Computed values

HSE06 + SOC run on BaAuSe3 (space group P21/m) finished: 300 K conductivity-to-relaxation-time ratio (undoped) = 230 ×10¹⁸ per Ω m s, 600 K conductivity-to-relaxation-time ratio (undoped) = 230 ×10¹⁸ per Ω m s, 900 K conductivity-to-relaxation-time ratio (undoped) = 230 ×10¹⁸ per Ω m s
r2SCAN + SOC run on CoSb3 (space group Im-3) (remark: The undoped crystal's own electrons and holes change the coefficient by 10 μV/K or more up to 10¹⁸ per cm³ at 600 K and up to 10¹⁹ at 900 K, and the second set's often at heavier doping and lower temperature too. Those values hang on the gap, and on giving electrons and holes the same relaxation time. HSE06 gives these bands a gap of 0.65 eV) finished: 300 K conductivity-to-relaxation-time ratio (undoped) = 0.00058 ×10¹⁸ per Ω m s, 600 K conductivity-to-relaxation-time ratio (undoped) = 0.11 ×10¹⁸ per Ω m s, 900 K conductivity-to-relaxation-time ratio (undoped) = 0.69 ×10¹⁸ per Ω m s
HSE06 + SOC run on In2AlAs3 (space group I-4m2, No. 119) finished: relaxation-time-normalized electrical conductivity of the undoped crystal parallel to the a axis at 600 K = 0.00012 ×10¹⁸ per Ω m s, relaxation-time-normalized electrical conductivity of the undoped crystal parallel to the a axis at 900 K = 0.0069 ×10¹⁸ per Ω m s, intrinsic c-axis conductivity per unit relaxation time (σ_c/τ) at T = 600 K = 9.4e-05 ×10¹⁸ per Ω m s, intrinsic c-axis conductivity per unit relaxation time (σ_c/τ) at T = 900 K = 0.0054 ×10¹⁸ per Ω m s
r2SCAN + SOC run on SnTe (space group Pnma) (remark: The undoped crystal's own electrons and holes change the coefficient by 10 μV/K or more up to 10¹⁸ per cm³ at 300 K, up to 10¹⁹ at 600 K and up to 10²⁰ at 900 K, and the second set's often at heavier doping and lower temperature too. Those values, of which some even have their sign reversed, hang on the gap, and on giving electrons and holes the same relaxation time. r2SCAN usually makes a gap too narrow. HSE06 gives these bands a gap of 0.37 eV) finished: relaxation-time-normalized electrical conductivity of the undoped crystal parallel to the a axis at 600 K = 1.4 ×10¹⁸ per Ω m s, relaxation-time-normalized electrical conductivity of the undoped crystal parallel to the a axis at 900 K = 5.1 ×10¹⁸ per Ω m s, intrinsic b-axis conductivity normalised by the relaxation time τ at 300 K = 0.026 ×10¹⁸ per Ω m s, intrinsic b-axis conductivity normalised by the relaxation time τ at 600 K = 0.58 ×10¹⁸ per Ω m s, intrinsic b-axis conductivity normalised by the relaxation time τ at 900 K = 2.0 ×10¹⁸ per Ω m s